spinel MgTi2S4 [Fd-3m, #227], double counting: fixed, bands: pbesol, kelvin: 600; PBEsol+DMFT at 600 K with a fixed double counting, paramagnetic; PM-state E_gap (DMFT) 0.0 eV; mass enhancement m*/m from DFT+DMFT 1.85; coefficient of the T-linear electronic heat capacity per formula unit in DMFT 36.7 mJ/(mol K²); largest long-lived local moment along one axis in paramagnetic DMFT 0.64 μB; largest instantaneous local magnetic moment along one axis from DMFT 1.54 μB
MoMnRu6 [P-6m2, #187], double counting: fixed, bands: r2scan, kelvin: 600; r2SCAN+DMFT at 600 K with a fixed double counting, paramagnetic; PM-state E_gap (DMFT) 0.0 eV; mass enhancement m*/m from DFT+DMFT 1.30; coefficient of the T-linear electronic heat capacity per formula unit in DMFT 24.8 mJ/(mol K²); long-time local moment from DMFT 0.78 μB; DMFT local moment μ_loc (instantaneous) 2.31 μB
CrTaMo4Te6 [Pm, #6], double counting: fixed, bands: r2scan, kelvin: 600; r2SCAN+DMFT at 600 K with a fixed double counting, paramagnetic; PM-state E_gap (DMFT) 0.0 eV; long-time local moment from DMFT 1.48 μB; DMFT local moment μ_loc (instantaneous) 2.47 μB
MnCo3Ge2 [P-3m1, #164], double counting: fixed, bands: r2scan, kelvin: 600; r2SCAN+DMFT at 600 K with a fixed double counting, paramagnetic; PM-state E_gap (DMFT) 0.0 eV; long-time local moment from DMFT 3.31 μB; largest instantaneous local magnetic moment along one axis from DMFT 3.51 μB
Fe9BeAl17 [P4/mmm]; r2SCAN+DMFT at 600 K with a fixed double counting, paramagnetic; PM-state E_gap (DMFT) 0.0 eV; mass enhancement m*/m from DFT+DMFT 1.10; coefficient of the T-linear electronic heat capacity per formula unit in DMFT 11.0 mJ/(mol K²); largest instantaneous local magnetic moment along one axis from DMFT 1.56 μB; long-time local moment from DMFT 0.10 μB
Li5IrZn2 [Pbam, #55]; PBEsol+DMFT at 600 K with a fixed double counting, paramagnetic; PM-state E_gap (DMFT) 0.0 eV; mass enhancement m*/m from DFT+DMFT 1.00; coefficient of the T-linear electronic heat capacity per formula unit in DMFT 6.2 mJ/(mol K²); largest instantaneous local magnetic moment along one axis from DMFT 1.06 μB; largest long-lived local moment along one axis in paramagnetic DMFT 0.00 μB
Mn3Al2B3 [Cmcm], u: 6.9, double counting: fixed, bands: pbesol, kelvin: 600; PBEsol+DMFT at 600 K with U = 6.9 eV and a fixed double counting, paramagnetic; PM-state E_gap (DMFT) 0.0 eV; mass enhancement m*/m from DFT+DMFT 2.34; coefficient of the T-linear electronic heat capacity per formula unit in DMFT 57.3 mJ/(mol K²); largest long-lived local moment along one axis in paramagnetic DMFT 0.96 μB; largest instantaneous local magnetic moment along one axis from DMFT 2.10 μB
Rb2Mn3S4 [Ibam, #72], double counting: following, bands: pbesol, kelvin: 600; PBEsol+DMFT at 600 K, paramagnetic; PM-state E_gap (DMFT) 2.84 eV; largest long-lived local moment along one axis in paramagnetic DMFT 4.73 μB; largest instantaneous local magnetic moment along one axis from DMFT 4.76 μB
Ti3N2 [R-3c, #167]; PBEsol+DMFT at 600 K with a fixed double counting, paramagnetic; PM-state E_gap (DMFT) 0.0 eV; mass enhancement m*/m from DFT+DMFT 1.18; coefficient of the T-linear electronic heat capacity per formula unit in DMFT 5.6 mJ/(mol K²); largest instantaneous local magnetic moment along one axis from DMFT 1.53 μB; largest long-lived local moment along one axis in paramagnetic DMFT 0.09 μB
FeS [P2/c, #13], j: 0.5, double counting: fixed, bands: r2scan, kelvin: 600; r2SCAN+DMFT at 600 K with J = 0.5 eV and a fixed double counting, paramagnetic; PM-state E_gap (DMFT) 0.0 eV; largest long-lived local moment along one axis in paramagnetic DMFT 0.74 μB; largest instantaneous local magnetic moment along one axis from DMFT 1.92 μB; vs measured: FeS (P-62c): band gap = 0.1 eV (p-type)
Nb4Fe7Sn [P-3m1], double counting: fixed, bands: r2scan, kelvin: 600; r2SCAN+DMFT at 600 K with a fixed double counting, paramagnetic; PM-state E_gap (DMFT) 0.0 eV; largest long-lived local moment along one axis in paramagnetic DMFT 0.67 μB; largest instantaneous local magnetic moment along one axis from DMFT 1.90 μB
BiOsO4 [Cmcm], double counting: following, kelvin: 600; r2SCAN+DMFT at 600 K, paramagnetic; PM-state E_gap (DMFT) 0.0 eV